First-principles data

* WNiOs2 (Cmcm), element: Ni: r²SCAN mean Ni 2p3/2 core-level shift due to screening -0.29 eV
* cubic TlNi4Sc (F-43m), element: Ni: r²SCAN mean Ni 2p3/2 core-level shift due to screening -0.27 eV